Calculations on LaAu6Al (space group P4/mmm, #123) with r²SCAN yield a width of the photon-energy range with hyperbolic dispersion of 0.00 eV and an average interband contribution to Im(ε) in the 800–2500 nm range of 43. With r²SCAN, we obtain for LaCoGaN (space group P4/nmm, #129) a width of the photon-energy range with hyperbolic dispersion of 0.00 eV and an average interband contribution to Im(ε) in the 800–2500 nm range of 26. With r²SCAN, we obtain for BaMg6Cd2 (space group P4/mmm, #123) a width of the photon-energy range with hyperbolic dispersion of 0.00 eV and an average interband contribution to Im(ε) in the 800–2500 nm range of 46. Calculations on Sr2NiRuIn4 (space group Amm2, #38) with r²SCAN yield a width of the photon-energy range with hyperbolic dispersion of 0.00 eV and an average interband contribution to Im(ε) in the 800–2500 nm range of 33. Calculations on Sc2Rh5P2 (space group P4/mmm) with r²SCAN yield a width of the photon-energy range with hyperbolic dispersion of 0.00 eV and an average interband contribution to Im(ε) in the 800–2500 nm range of 42. With r²SCAN, we obtain for Ag5InSn2 (space group I4/mmm, #139) a width of the photon-energy range with hyperbolic dispersion of 0.00 eV and an average interband contribution to Im(ε) in the 800–2500 nm range of 44. Calculations on SrNi6Al12 (space group R-3m, #166) with r²SCAN yield a width of the photon-energy range with hyperbolic dispersion of 0.00 eV and an average interband contribution to Im(ε) in the 800–2500 nm range of 45. With r²SCAN, we obtain for Ca3ZnAl3Si2 (space group P-62m, #189) a width of the photon-energy range with hyperbolic dispersion of 0.00 eV and an average interband contribution to Im(ε) in the 800–2500 nm range of 23.